Compound & Space group & System & Theory & Result \\
\hline
Mg2CoB6 & #55 & - & r²SCAN & volume 8.7 Å³/atom \\
C17H14N4OS & #2 & - & r²SCAN+rVV10 shifted to the HSE06 gap & onset of direct absorption at 1 per μm 3.54 eV; theoretical onset above band gap 0.08 eV; onset of direct absorption at 10 per μm 3.55 eV; direct absorption at 589 nm 0.00 per μm; efficiency of an ideal solar cell 0.5 μm thick by direct absorption 1.1 % \\
Sr2Au2Sn & Immm & - & r²SCAN & mean Bader charge (Sr) 1.39 e; mean Bader charge (Au) -1.08 e; mean Bader charge (Sn) -0.62 e \\
Y8C3N & #166 & (01-15) slab, top layer 2 Y, then 2 C and, on the other side, top layer 2 Y, then CN & r²SCAN+rVV10 & mean surface energy 1.18 J/m²; mean tensile surface stress averaged over directions 0.9 N/m \\
Zr5Ni & Cm & - & r²SCAN & interband ε2 (3 eV) 17; interband ε2 (5 eV) 8.3 \\
AgNbS3 & #2 & - & r²SCAN+rVV10 & nearest neighbours (Nb–S) 2.45 Å; nearest neighbours (Ag–S) 2.53 Å \\
K2CrBr4 & P4/mmm & - & r²SCAN+U+rVV10 & energy above hull 29 meV/atom; density 3.19 g/cm³ \\
CrCo2In & #225 & - & r²SCAN+rVV10 & density of states within about 0.2 eV of the Fermi level 0.890 states/eV per atom; mean Fermi velocity 2.026 10⁵ m/s; spin polarisation near the Fermi level 24.68 %; largest spin moment on one atom 2.118 μB \\
InOF & Fddd & - & r²SCAN & highest mode slope 6.0 cm-1/GPa; highest mode Gruneisen parameter 1.54; least Gruneisen parameter of modes from 50 cm-1 -7.4; bulk modulus 158 GPa \\
Na3TlCl6 & C2 & - & HSE & theoretical least direct gap 3.87 eV; theoretical band gap with spin-orbit coupling 3.71 eV; theoretical least direct gap with spin-orbit coupling 3.86 eV \\
In2TeS4 & #87 & - & r²SCAN+rVV10 & vibrational free energy (50 K) 33 meV/atom; vibrational free energy (100 K) 28 meV/atom; vibrational free energy (200 K) 7 meV/atom; vibrational free energy (298 K) -23 meV/atom; vibrational free energy (600 K) -161 meV/atom; vibrational free energy (1000 K) -401 meV/atom \\
ordered In1.5Al0.5Se3 & #146 & biaxially strained by -1.5% in the (0001) plane & GGA-PBEsol & lowest optical phonon at the zone centre (negative if imaginary) 48.38 cm⁻¹ \\
CaHfGeO5 & P-1 & no spin & r²SCAN & density 5.86 g/cm³; cohesive energy 6.33 eV/atom \\
Y4V2Zn3C3 & #15 & - & r²SCAN & electrons per atom (filled shells, Y 4d) 2.2; electrons per atom (filled shells, V 3d) 3.8; band centre from the Fermi level (filled shells, V 3d) -2.02 eV; electrons per atom (filled shells, Zn 3d) 9.9; band centre from the Fermi level (filled shells, Zn 3d) -7.22 eV; electrons per atom (filled shells, C 2p) 3.3 \\
SrSnOTe & #62 & - & r²SCAN+rVV10 & vibrational free energy (50 K) 31 meV/atom; vibrational free energy (100 K) 25 meV/atom; vibrational free energy (200 K) 1 meV/atom; vibrational free energy (298 K) -33 meV/atom; vibrational free energy (600 K) -181 meV/atom; vibrational free energy (1000 K) -436 meV/atom \\
Cs2GeCl6 (caesium hexachlorogermanate) & #225 & - & HSE & theoretical least direct gap 3.46 eV \\